Computed values

Cs2TeO4 (I4/mmm) by DFT (PBEsol) -> average electron effective mass 0.74 mₑ
LaCuOS (P4/nmm), (1 0 0) surface plane, outermost layer LaCuOS, subsurface LaCuOS by DFT (r2SCAN) -> calculated surface electronic gap 1.68 eV
CsAgCl$_3$ (I4/mmm) by HSE06 with spin–orbit coupling -> thermoelectric power of the undoped crystal at 300 K -5 μV/K, thermoelectric power of the undoped crystal at 600 K -10 μV/K, thermoelectric power of the undoped crystal at 900 K -11 μV/K
PtSi$_3$As$_2$ (P1) by r2SCAN with spin–orbit coupling (remark: The undoped crystal's own electrons and holes change the coefficient by 10 μV/K or more up to 10¹⁸ per cm³ at 600 K and up to 10¹⁹ at 900 K, and the second set's often at heavier doping and lower temperature too. Those values, of which some even have their sign reversed, hang on the gap, and on giving electrons and holes the same relaxation time. r2SCAN usually makes a gap too narrow. HSE06 gives these bands a gap of 0.76 eV) -> thermoelectric power of the undoped crystal at 300 K -167 μV/K, thermoelectric power of the undoped crystal at 600 K -139 μV/K, thermoelectric power of the undoped crystal at 900 K -133 μV/K
GdYS$_3$ (Pnma) by DFT (r2SCAN) -> antiferromagnetic-to-paramagnetic transition temperature 7.4 K, magnetic transition temperature from mean-field theory (MFT) 13 K, paramagnetic Curie temperature θ$_p$ -13 K, bandwidth of spin-wave excitations 0.97 meV, largest spin-wave velocity 0.54 km/s
K$_4$TlLa$_3$S$_8$ (R-3m) by r2SCAN+rVV10 -> mean atomic volume 27.9 A^3/atom
Eu(NH$_3$)$_2$(BH$_4$)$_2$ (Pbcn) by r2SCAN+rVV10 -> N$_V$ (300 K) 2.6e+21 cm⁻³, separation of the two highest valence bands in the VBM spin channel 0.00 eV
BaAg$_2$Se$_2$ (I4/mmm) by r2SCAN with spin–orbit coupling -> spin splitting of the valence band 0.00 meV, valence-band spin-splitting constant 0.00 eV Å, conduction-band spin splitting Δ$_c$ 0.00 meV, conduction-band spin-splitting coefficient α 0.00 eV Å